Calculated properties

Task: estimate the r2SCAN result for Bi$_{2}$CuMnS$_{5}$ (No. 36).
Answer: magnetisation 0.23 T and spin polarisation at Fermi level 100 %

Q: What does r2SCAN give for LaMnNi$_{4}$H$_{7}$ (No. 216)?
A: The magnetisation is 0.32 T and the spin polarisation at Fermi level is 76 %.

Q: What does r2SCAN give for AgCu2F4 (C2/c)?
A: The magnetisation is 0.13 T and the spin polarisation at Fermi level is -100 %.

Task: estimate the r2SCAN result for BaEuAg$_{2}$P$_{2}$ (No. 164).
Answer: magnetisation 0.56 T and spin polarisation at Fermi level 85 %

Q: What does r²SCAN+U give for Sr$_{8}$MnFe$_{7}$O$_{24}$ (No. 221)?
A: The magnetisation is 0.79 T and the spin polarisation at Fermi level is 64 %.

Q: What does r2SCAN give for V3Fe2Pt3 (Immm)?
A: The magnetisation is 0.40 T and the spin polarisation at Fermi level is -5 %.

Q: What does r2SCAN give for La$_{6}$MgSn (No. 123)?
A: The magnetisation is 0.024 T and the spin polarisation at Fermi level is 3 %.

Q: What does r2SCAN give for Sr2Pd2In (Immm)?
A: The magnetisation is 0.031 T and the spin polarisation at Fermi level is 3 %.

Q: What does r2SCAN give for MgNi$_{5}$ (No. 65)?
A: The magnetisation is 0.47 T and the spin polarisation at Fermi level is -65 %.

Q: What does r2SCAN give for TiFe$_{6}$Ga (No. 65)?
A: The magnetisation is 1.58 T and the spin polarisation at Fermi level is -7 %.

Task: estimate the r2SCAN result for TaMnPd$_{14}$ (No. 123).
Answer: magnetisation 0.25 T and spin polarisation at Fermi level -21 %

Task: estimate the r2SCAN result for YbCo$_{2}$Ge$_{2}$ (No. 139).
Answer: magnetisation 0.009 T and spin polarisation at Fermi level -14 %

Q: What does r2SCAN give for Fe$_{6}$CoRh$_{5}$ (No. 71)?
A: The magnetisation is 1.99 T and the spin polarisation at Fermi level is -77 %.

Task: estimate the r2SCAN result for WFeRh$_{2}$ (No. 123).
Answer: magnetisation 0.42 T and spin polarisation at Fermi level -37 %

Q: What does r²SCAN+U give for BaMgCrF7 (P21/c)?
A: The magnetisation is 0.27 T.

Task: estimate the r²SCAN+U result for BaMoF7 (P21/m).
Answer: magnetisation 0.090 T

Q: What does r2SCAN give for Ni$_{2}$Zn (No. 10)?
A: The magnetisation is 0.22 T and the spin polarisation at Fermi level is -56 %.

Task: estimate the r2SCAN result for LaMgNi$_{4}$ (No. 216).
Answer: magnetisation 0.094 T and spin polarisation at Fermi level -59 %

Q: What does r2SCAN give for Rb$_{3}$Li$_{2}$YF$_{9}$ (No. 164)?
A: The magnetisation is 0.052 T and the spin polarisation at Fermi level is -100 %.

Task: estimate the r²SCAN+rVV10 result for K2MnCr2Te6 (C2/m).
Answer: magnetisation 0.31 T and spin polarisation at Fermi level 97 %

Q: What does r2SCAN give for Rh$_{2}$CoAl (No. 225)?
A: The magnetisation is 0.67 T.

Q: What does r2SCAN give for YScP (I4/mmm)?
A: The magnetisation is 0.21 T and the spin polarisation at Fermi level is -22 %.

Q: What does r2SCAN give for Y$_{2}$Pd$_{9}$Cu (No. 123)?
A: The magnetisation is 0.020 T and the spin polarisation at Fermi level is -6 %.

Task: estimate the r²SCAN+rVV10 result for Rb$_{3}$PaPu$_{2}$S$_{6}$ (No. 12).
Answer: magnetisation 0.41 T and spin polarisation at Fermi level 100 %

Task: estimate the r2SCAN result for BaNiUS$_{3}$ (No. 63).
Answer: magnetisation 0.17 T

Q: What does r2SCAN give for BaSrCa$_{2}$Pt (No. 123)?
A: The magnetisation is 0.034 T and the spin polarisation at Fermi level is -36 %.

Q: What does r2SCAN give for Ba$_{6}$Ag$_{2}$Al (No. 71)?
A: The magnetisation is 0.001 T and the spin polarisation at Fermi level is -18 %.

Task: estimate the r²SCAN+U+rVV10 result for MnMo2Cl10 (P-1).
Answer: magnetisation 0.036 T

Task: estimate the r²SCAN+U result for MgMn3(P2O7)2 (P21/c).
Answer: magnetisation 0.23 T

Task: estimate the r2SCAN result for Hf$_{2}$RuGa$_{2}$ (No. 127).
Answer: magnetisation 0.031 T and spin polarisation at Fermi level 8 %

Q: What does r2SCAN give for Fe$_{4}$Rh$_{2}$GaSi (No. 115)?
A: The magnetisation is 1.25 T and the spin polarisation at Fermi level is -21 %.

Q: What does r²SCAN+U+rVV10 give for Fr2MnCl5 (I4mm)?
A: The magnetisation is 0.17 T.